First-principles data

* In$_{4}$LaSr (F$\bar{4}$3m, no. 216): r²SCAN plasma energy ħω_p 3.76 eV, root mean square (RMS) electron velocity on the Fermi surface 5.18 ×10⁵ m/s, bulk resistivity × electron mean free path 20.4 ×10⁻¹⁶ Ω m²
* MoNbSi$_{2}$ (P3m1, no. 156): PET-OMat-S (machine-learned potential) min. optical phonon freq. at Γ (imag. as negative) 107.5 cm-1
* Li3BiBr6 (C2): r²SCAN+rVV10 shifted to the HSE06 gap RI at 589 nm (close to the ab-plane normal) 2.13, refractive index n at 4° from [100] (λ = 589 nm) 2.17, refractive index at 589 nm for light polarized along b 2.19
* As$_{4}$Ba$_{3}$Mg$_{2}$ (C2/m, no. 12), (010)-oriented surface, d$_{slab}$ = 4.5 Å: GGA-PBEsol E$_{vac}$ − E$_{CBM}$ 2.2 eV
* Ta2MoFe (P4/mmm): r²SCAN (remark: With all its spins parallel, the crystal lies 7.2 meV per spin above this order in r2SCAN, which is far less than in the model. So its spins don't follow the model, and none of these values can be relied on) critical temperature for antiferromagnetic order 332 K, T$_{MF}$ 409 K, spin wave (SW) bandwidth W$_{SW}$ 236 meV, largest spin-wave velocity 32 km/s
* AlMoNb$_{2}$ (Fm$\bar{3}$m, no. 225): GGA-PBEsol density 7.810 g/cm3, mean nearest-neighbour (NN) spacing 2.773 Å, unit-cell edge length a 6.403 Å, average of the 8 shortest interatomic distances from the Al site 2.773 Å
* Ag$_{2}$Ir$_{5}$ (I4/mmm, no. 139): GGA-PBEsol ΔH$_{f}$ 0.1 eV per atom
* AuSiAs (C2): r²SCAN C46 -13.4 GPa
* Hf$_{2}$MoO$_{6}$ (P$\bar{1}$, no. 2): r²SCAN+U density 9.06 g/cm3, decomposition energy ΔE$_{d}$ (compound minus competing phases) 76 meV per atom
* tetragonal ZnSiAs$_{2}$(101) deposited on hexagonal InGaO$_{3}$(11$\bar{2}$0): r²SCAN+rVV10 work of separation per unit area 0.90 J m⁻², shortest distance across the interface 1.88 Å, interfacial dipole energy 0.52 eV
* Cl$_{4}$NpO (I4/m, no. 87): r²SCAN+rVV10 ab-plane hole mass 3.7 mₑ, m$_{h}$* along c 5.7 mₑ
* CsO$_{7}$ScV$_{2}$ (C2, no. 5): r²SCAN m$_{e}$* (DOS) 5.2 mₑ, 300 K effective density of conduction-band states N$_{C}$ 3e+20 cm⁻³, E$_{CB2}$ − E$_{CB1}$ 0.24 eV, hole mass 4.7 mₑ, hole DOS mass m$_{dh}$ 4.9 mₑ, effective density of states in the valence band at 300 K 2.7e+20 cm⁻³
* Pb$_{2}$ZrTiO$_{6}$ (PZT 50/50) (I4mm, no. 107), V$_{\mathrm{O}}$ center, under growth conditions most conducive to the defect, on the 2a site at (0, 0, 0.45): r²SCAN with HSE06 band edges (remark: further charges may be stable) formation energy at the VBM for charge state +2 -2.98 eV, formation energy at the VBM for charge state +1 0.08 eV, formation energy at the VBM for charge state 0 2.74 eV
* Pt$_{5}$W (P4/mmm, no. 123), fixed CrPt$_{5}$ cell: r²SCAN mean nearest-neighbour (NN) spacing 2.741 Å, average of the 12 shortest interatomic distances from the W site 2.734 Å
* Ca$_{2}$N$_{2}$Ni (I4/mmm, no. 139), at 600 kelvin: r²SCAN frequency below which phonons contribute 50% of κ$_{L}$ 112 cm-1, frequency below which phonons contribute 90% of κ$_{L}$ 229 cm-1
* Ca2BiSbO6 (R3): r²SCAN mass-specific isochoric heat capacity at 298 K 0.400 J/(g K)
* Mo$_{9}$Ta$_{2}$ (P$\bar{1}$, no. 2), (001)-oriented surface, d$_{slab}$ = 13.6 Å: HISS+SOC (remark: doubtful: it includes the strain energy of another functional's geometry) γ$_{surf}$ 4.0 J m⁻²
* La$_{4}$SSe$_{5}$ (Immm, no. 71), (100)-oriented surface, d$_{slab}$ = 4.3 Å: r²SCAN surface IP 5.6 eV
* La$_{2}$Sr (I4/mmm, no. 139), (110)-oriented surface, d$_{slab}$ = 7.9 Å: r²SCAN γ$_{surf}$ 0.6 J m⁻²
* Cl (chlorine) (I4/mmm, no. 139): rev-vdW-DF2 (remark: doubtful) unit-cell parameter c 6.593 Å
* Fr2KMoF6 (Fm-3m): r²SCAN+U effective density of states in the valence band at 300 K 4.1e+21 cm⁻³, energy separation to the next valence band of the same spin 0.00 eV
* GeNbPt (Pnma, no. 62): r²SCAN unscreened intraband plasma energy 2.73 eV, minimum principal-axis bare plasma energy ħω_p,min 2.62 eV, ħω of the lowest plasmon 21.34 eV, α$_{s}$ (opaque sample) 47 %, daylight transmission at 10 nm thickness 20 %, spectral width of the indefinite-permittivity range 0.00 eV
* RbS$_{2}$Yb (P6$_{3}$/mmc, no. 194): GGA-PBEsol second-order elastic constant C$_{13}$ 26.58 GPa, second-order elastic constant C$_{33}$ 90.80 GPa, second-order elastic constant C$_{44}$ 28.63 GPa, ν$_{VRH}$ 0.243, longitudinal sound speed in the polycrystalline material 4.116 km/s, polycrystalline transverse sound velocity 2.397 km/s
* CaGa$_{6}$Ir (P4/mmm, no. 123): MACE-MPA-0 (machine-learned potential) G$_{H}$ 27.58 GPa, aggregate Young's modulus Y (VRH) 72.77 GPa, second-order elastic constant C$_{11}$ 96.09 GPa, second-order elastic constant C$_{12}$ 39.55 GPa, second-order elastic constant C$_{13}$ 57.12 GPa, second-order elastic constant C$_{33}$ 112.4 GPa